First-principles data

* monoclinic Ca₂PtSnO₆ [P2₁/c]: DFT (r2SCAN) m*_DOS (electrons) 2.9 mₑ, effective density of states for electrons at T = 300 K 1.2e+20 cm⁻³, ΔE to next CB 0.00 eV, hole effective mass m_h* 1.8 mₑ, effective hole mass for density of states calculations 3.5 mₑ, effective valence band density of states (300 K) 1.6e+20 cm⁻³
* monoclinic KCr(CO₃)(PO₄) [P2₁]: r2SCAN+U m*_DOS (electrons) 12 mₑ, effective density of states for electrons at T = 300 K 1e+21 cm⁻³, energy of the next same-spin conduction band above the lowest conduction band 0.00 eV, separation between E_c↑ and E_c↓ 1.74 eV, hole effective mass m_h* 2.8 mₑ, effective hole mass for density of states calculations 2.3 mₑ
* rhombohedral SrUCl₆ [R3̄]: r2SCAN+U m*_DOS (electrons) 23 mₑ, effective density of states for electrons at T = 300 K 2.8e+21 cm⁻³, energy of the next same-spin conduction band above the lowest conduction band 0.00 eV, separation between E_c↑ and E_c↓ 0.91 eV, hole effective mass m_h* 24 mₑ, effective hole mass for density of states calculations 13 mₑ
* LiB13C2 [Imma]: DFT (r2SCAN) m*_DOS (electrons) 1.9 mₑ, effective density of states for electrons at T = 300 K 6.6e+19 cm⁻³, ΔE to next CB 0.10 eV, hole effective mass m_h* 1.1 mₑ, effective hole mass for density of states calculations 1.6 mₑ, effective valence band density of states (300 K) 4.9e+19 cm⁻³
* monoclinic Na₆(PO₄)₂·H₂O [C2/c]: DFT (r2SCAN) m*_DOS (electrons) 0.49 mₑ, effective density of states for electrons at T = 300 K 8.7e+18 cm⁻³, ΔE to next CB 0.47 eV, hole effective mass m_h* 27 mₑ, effective hole mass for density of states calculations 20 mₑ, effective valence band density of states (300 K) 2.3e+21 cm⁻³
* BaAgP [P213]: r2SCAN+rVV10 m*_DOS (electrons) 2.0 mₑ, effective density of states for electrons at T = 300 K 7.3e+19 cm⁻³, ΔE to next CB 0.00 eV, hole effective mass m_h* 0.94 mₑ, effective hole mass for density of states calculations 4.6 mₑ, effective valence band density of states (300 K) 2.5e+20 cm⁻³
* ZrTi2O6 [Cm]: DFT (r2SCAN) m*_DOS (electrons) 3.5 mₑ, effective density of states for electrons at T = 300 K 1.7e+20 cm⁻³, ΔE to next CB 0.44 eV, hole effective mass m_h* 3.9 mₑ, effective hole mass for density of states calculations 5.5 mₑ, effective valence band density of states (300 K) 3.3e+20 cm⁻³
* orthorhombic LiMgInO₃ [Imm2]: DFT (r2SCAN) m*_DOS (electrons) 0.34 mₑ, effective density of states for electrons at T = 300 K 4.9e+18 cm⁻³, hole effective mass m_h* 1.9 mₑ, effective hole mass for density of states calculations 5.0 mₑ, effective valence band density of states (300 K) 2.8e+20 cm⁻³, energy spacing of the two uppermost valence bands 0.12 eV
* monoclinic BaUBr₆ [Cc]: r2SCAN+rVV10 m*_DOS (electrons) 18 mₑ, effective density of states for electrons at T = 300 K 1.9e+21 cm⁻³, energy of the next same-spin conduction band above the lowest conduction band 0.00 eV, effective hole mass for density of states calculations 16 mₑ, effective valence band density of states (300 K) 1.6e+21 cm⁻³, energy separation to the next valence band of the same spin 0.00 eV
* monoclinic YCrO₄F [C2/m]: DFT (r2SCAN) m*_DOS (electrons) 2.2 mₑ, effective density of states for electrons at T = 300 K 8.1e+19 cm⁻³, ΔE to next CB 0.13 eV, hole effective mass m_h* 7.8 mₑ, effective hole mass for density of states calculations 12 mₑ, effective valence band density of states (300 K) 1.1e+21 cm⁻³